Simulation summary

- Sn3PbO8 (space group Pm): r2SCAN mean interatomic distance between lead and its 7 nearest neighbouring atoms 2.227 Å, mean interatomic distance between tin and its 7 nearest neighbouring atoms 2.156 Å